First-principles data

Q: What does r2SCAN+U give for SrNi(SO4)2 (space group R-3) (at 300 K)?
A: The lattice thermal conductivity (a) is 2.8 W/(m K), the lattice thermal conductivity (b) is 2.8 W/(m K) and the lattice thermal conductivity (c) is 1.9 W/(m K).

Task: estimate the r2SCAN+rVV10 with HSE06 band edges result for P-4m2 InGaAs2(112) [zincblende (110)] on I4/mmm Bi2O2Se(103).
Answer: valence offset (film less substrate) 0.755 eV

Q: What does r2SCAN meta-GGA give for MgIn2Sn2Sb2 (space group R-3m)?
A: The density is 5.50 g/cm³, the energy above competing phases is 73 meV/atom, the cohesive energy is 2.72 eV/atom and the states at Fermi level is 0.15 per eV per atom.

Q: What does DFT (PBEsol) give for LuPt (space group Cmcm) (constrained to the YPt lattice)?
A: The lowest optical phonon at the zone centre (negative if imaginary) is 73.88 cm⁻¹, the electron-phonon coupling constant λ is 0.338 and the electrons' mean free path at 300 K is 8.246 nm.

Q: What does r2SCAN meta-GGA give for NbV5N3 (space group Cm)?
A: The mean distance from Nb to its 3 nearest neighbours is 2.104 Å and the mean distance from V to its 3 nearest neighbours is 2.000 Å.

Q: What does HSE06 hybrid DFT give for Ti4TaCo3 (space group P4/mmm) (remark: without LO-TO splitting)?
A: The top optical phonon is 325 cm⁻¹.

Task: estimate the r2SCAN+rVV10 result for C10H24N2NiO6 (space group C2).
Answer: hole mass (along b) 3.5 m_e and hole mass (along a) 6.9 m_e

Q: What does HSE06 hybrid DFT give for lithium substituting for calcium in Ca3Ga2P4 (space group C2/c) (8f site, fractional coordinates 0.12, 0.37, 0.98)?
A: The transition level above valence band (0/-1) is 0.01 eV and the transition level below conduction band (0/-1) is 1.67 eV.

Task: estimate the r2SCAN meta-GGA result for Cs3TlF6 (space group I4/mmm).
Answer: electron mass (in the ab plane) 0.68 m_e and electron mass (along c) 0.74 m_e

Task: estimate the r2SCAN meta-GGA result for N2H9InP2O8 (space group Fdd2) (remark: has imaginary modes; without LO-TO splitting).
Answer: top optical phonon 3342 cm⁻¹

Q: What does r2SCAN meta-GGA give for bismuth copper oxytelluride (BiCuOTe) (space group P4/nmm)?
A: The volume is 19.5 Å³ per atom.

Task: estimate the PET-OMat-S (machine-learned potential) result for In3GaAs3Bi (space group R3m).
Answer: elastic constant C44 20.57 GPa, Poisson's ratio (Hill average) 0.273, longitudinal speed of sound in a polycrystal 3.628 km/s, transverse speed of sound in a polycrystal 2.028 km/s and elastic Debye temperature 214.9 K